Calculated properties

La2 Sc1 Si2 (No. 127) by r2SCAN+rVV10 -> bulk modulus B<sub>0</sub> 72 GPa
La1 Nb2 O7 Rb1 (No. 123) by r2SCAN -> in-plane (ab) electron effective mass 0.38 m_0
As2 Cr1 Ni7 Te2 (No. 139) by r2SCAN -> magnetisation μ<sub>0M</sub> 0.18 T, DOS spin polarization at E<sub>F</sub> 69 %
Au1 S2 Sc1 (No. 166) by r2SCAN -> electric field gradient V<sub>zz</sub> at Sc 0.28 ×10²¹ V/m², EFG asymmetry (Sc) 0.00, magnitude of e²qQ/h at the Sc site 1.48 MHz, highest-frequency Sc NQR line 0.316 MHz, electric field gradient V<sub>zz</sub> at S 7.14 ×10²¹ V/m², EFG asymmetry (S) 0.00
Y5Hf3N8 (R-3m), neutral N vacancy, N-rich by r2SCAN -> E<sub>form</sub> 4.39 eV
Li2Ba3I8 (C2/m) by r2SCAN+rVV10 -> volume 45.4 Å³ per atom
Ni3 Sc2 Zr1 (No. 65) by r2SCAN -> average Sc Bader charge 1.50 e, average Zr Bader charge 1.41 e, average Ni Bader charge -1.47 e
B1 Co1 O3 (No. 2) by r2SCAN+U shifted to the HSE06 gap -> direct-transition absorption onset at α = 1 × 10⁴ cm⁻¹ 3.37 eV, calculated onset energy in excess of the band gap E<sub>g</sub> 0.04 eV, direct-transition absorption onset at α = 10 × 10⁴ cm⁻¹ 3.42 eV, α<sub>direct</sub> at λ = 589 nm 0.00 per μm, ideal solar cell efficiency for a 0.5 μm thick absorber with direct absorption only 1.8 %
Cs6 Pb1 Se4 (21-30) surface (No. 186) by r2SCAN+rVV10 -> surface energy γ 0.27 J/m2
Ag3Ga(PO4)2 (C2/m) by r2SCAN -> E(VB) − E(VB−1) 0.36 eV
non-crystalline Hf<sub>0.74</sub>Sc<sub>0.26</sub>O<sub>1.87</sub> by r2SCAN+rVV10 (remark: a learned potential made the glass) -> harmonic lattice specific heat C<sub>V</sub> at 100 K 0.128 J/g·K, harmonic lattice specific heat C<sub>V</sub> at 150 K 0.194 J/g·K, harmonic lattice specific heat C<sub>V</sub> at 200 K 0.246 J/g·K, harmonic lattice specific heat C<sub>V</sub> at 250 K 0.284 J/g·K, harmonic lattice specific heat C<sub>V</sub> at 300 K 0.312 J/g·K, harmonic lattice specific heat C<sub>V</sub> at 400 K 0.348 J/g·K
C<sub>4</sub>H<sub>20</sub>B<sub>4</sub>Cl<sub>2</sub>N<sub>2</sub>O<sub>6</sub> (No. 2), at 2 gigapascals by revM06 -> calculated smallest direct gap 7.331 eV
antiperovskite Ce<sub>3</sub>AlN by r2SCAN -> bulk modulus B<sub>0</sub> 47 GPa
Pt1 Ta1 (No. 123) by r2SCAN -> (ρλ)_ab 8.385 10⁻¹⁶ Ω m², c-axis resistivity–mean free path product 9.856 10⁻¹⁶ Ω m²
Hf1 S3 Sr1 (No. 26) by r2SCAN -> volume 23.6 Å³ per atom
Pd2 Zn1 (No. 62) by r2SCAN -> elastic constant C<sub>11</sub> 255 GPa, elastic constant C<sub>12</sub> 124 GPa, elastic constant C<sub>13</sub> 104 GPa, elastic constant C<sub>22</sub> 227 GPa, elastic constant C<sub>23</sub> 148 GPa, elastic constant C<sub>33</sub> 258 GPa
Cu1 Lu1 O2 (No. 194), (10-10)-plane biaxial strain: -0.5% by r2SCAN -> frequency of the lowest Γ-point optical mode (negative values denote imaginary frequencies) 27.13 cm⁻¹, orientationally averaged electronic relative permittivity ε<sub>r</sub>,∞ 4.812, direction-averaged n(0) 2.194
TiTe2 (P63mc) by r2SCAN+rVV10 -> real part of the dielectric function at 633 nm 5.8, optical dielectric constant (imaginary part, 633 nm) 6.4
Zn2GeSiP4 (I-4), holes by HSE06 with spin–orbit coupling -> thermopower at 300 K for a doping level of 1e+18 cm⁻³ 504 μV K⁻¹, thermopower at 300 K for a doping level of 1e+19 cm⁻³ 314 μV K⁻¹, thermopower at 300 K for a doping level of 1e+20 cm⁻³ 153 μV K⁻¹, thermopower at 300 K for a doping level of 1e+21 cm⁻³ 46 μV K⁻¹
Ca9 N2 Sn3 (01-11) surface (No. 164) by r2SCAN -> surface energy γ 0.75 J/m2
Al1 In1 Ni2 (No. 194) by r2SCAN -> Ni 3d projected DOS at the Fermi level (states/eV per Ni atom) 0.48, In 5s projected DOS at the Fermi level (states/eV per In atom) 0.032, In 5p projected DOS at the Fermi level (states/eV per In atom) 0.28, Al 3p projected DOS at the Fermi level (states/eV per Al atom) 0.22
Gd1 Ge2 Pd2 (No. 69) by HSE06 -> volume 18.4 Å³ per atom
CoIr2 (P63/mmc), (0001) surface by r2SCAN -> electron work function 5.36 eV
Cd1 Li2 S4 Si1 (No. 31), vacancy on the lithium sublattice (V<sub>Li</sub>) by r2SCAN with HSE06 band edges (remark: further charges may be stable) -> full width at half maximum of the emission band at 300 K for electron capture at charge 0 0.47 eV